Computed values

PBEsol run on WNbTa (#42) finished: conventional cell volume (12 atoms) = 202.1 Å³, volume per atom = 16.84 Å³
r2SCAN+D3 run on Heusler SnVFe2 finished: conventional cell volume (16 atoms) = 216.3 Å³
MS2 run on HfRhBi (F-43m) finished: conventional cell volume (Z = 4) = 255.1 Å³, volume per atom = 21.26 Å³
LDA run on Co4SbAs3S4 (P1) finished: conventional cell volume (12 atoms) = 170.1 Å³
GFN1-xTB (tight binding) run on ScGaIn4N6 (#143) finished: conventional cell volume (12 atoms) = 164.8 Å³
PET-OMat-S (machine-learned potential) run on Mg2Hg4TeSe5 (Cm) finished: conventional cell volume = 732.6 Å³, number of formula units Z = 2
r2SCAN run on Rb2AsTe2 (#12) finished: conventional cell volume (Z = 4) = 849.4 Å³
PBE run on Ba5I8Cl2 (C2/m) finished: conventional cell volume (30 atoms) = 1472 Å³
r2SCAN run on Tl2OsO2F4 (C2/m) finished: conventional cell volume (18 atoms) = 293.8 Å³
SevenNet-l3i5 (machine-learned potential) run on MnFe8Ni3 (Pmmm) finished: conventional cell volume = 137.6 Å³, number of atoms in the cell = 12
PET-OMat-S (machine-learned potential) run on AlNi8 (#139) finished: conventional cell volume = 197.2 Å³, number of atoms in the cell = 18
PBE run on AuKO2 (#63) finished: conventional cell volume = 329.4 Å³, number of atoms in the cell = 16
r2SCAN+rVV10 run on β-Al2Ca3N4 finished: conventional cell volume = 473.4 Å³, number of formula units Z = 4, volume per atom = 13.15 Å³
r2SCAN+rVV10 run on Ba4InI2Br (P2/m) finished: conventional cell volume (8 atoms) = 340.2 Å³
r2SCAN run on Al4NbLu (#216) finished: conventional cell volume = 414.3 Å³, number of atoms in the cell = 24
LDA run on Tl2SCl6 (#225) finished: conventional cell volume = 819.6 Å³, number of formula units Z = 4
r2SCAN+rVV10 run on Cr2Mn2Mg3Se7 (#71) finished: conventional cell volume (Z = 2) = 551.3 Å³
r2SCAN run on Rb4CdP2 (R-3m) finished: conventional cell volume (hexagonal axes) = 853.1 Å³, number of formula units Z = 3
PET-MAD-S 1.6 (machine-learned potential) run on Zn5SSe2Te2 (R3m) finished: conventional cell volume (hexagonal axes) = 730.1 Å³, number of formula units Z = 3
PBEsol run on Fe6Mn (#12) finished: conventional cell volume (Z = 2) = 151.7 Å³, volume per atom = 10.84 Å³
PBEsol run on Ga3ZnLa (#119) (remark: doubtful: it relaxed to a cell whose proportions differ from the given one's by over 8%) finished: conventional cell volume (Z = 2) = 192.5 Å³, volume per atom = 19.25 Å³
Stillinger-Weber (force field) run on Zn2SSe (R3m) finished: conventional cell volume (hexagonal axes) = 257.1 Å³, number of atoms in the cell = 12, volume per atom = 21.42 Å³
HSE06+D3 run on CTe2 (#64) finished: conventional cell volume = 448.4 Å³, number of formula units Z = 4
PET-OMat-S (machine-learned potential) run on TaInS2 (P63/mmc) finished: conventional cell volume (8 atoms) = 171.6 Å³
PBEsol run on ZrSiO4 (#65) finished: conventional cell volume (12 atoms) = 123.5 Å³
r2SCAN run on Al3Fe8 (#166) finished: conventional cell volume (hexagonal axes, 33 atoms) = 399.6 Å³, volume per atom = 12.11 Å³
r2SCAN+rVV10 run on In2RhLa (#63) finished: conventional cell volume = 365.8 Å³, number of formula units Z = 4, volume per atom = 22.86 Å³
PBEsol run on ZnPtZr2 (#99) finished: conventional cell volume = 72.46 Å³, number of formula units Z = 1, volume per atom = 18.11 Å³
MACE-MPA-0 (machine-learned potential) run on Ta3Te2 (#39) finished: conventional cell volume (40 atoms) = 1074 Å³
PBEsol run on GaAl6N4As3 (R3m) finished: conventional cell volume (hexagonal axes, Z = 3) = 628.0 Å³, volume per atom = 14.95 Å³
PBE+D3(BJ) run on TiHf2S6 (#12) finished: conventional cell volume (18 atoms) = 367.1 Å³, volume per atom = 20.39 Å³
PBEsol run on Sn4Ca2Se3S3 (#10) finished: conventional cell volume = 301.0 Å³, number of formula units Z = 1, volume per atom = 25.08 Å³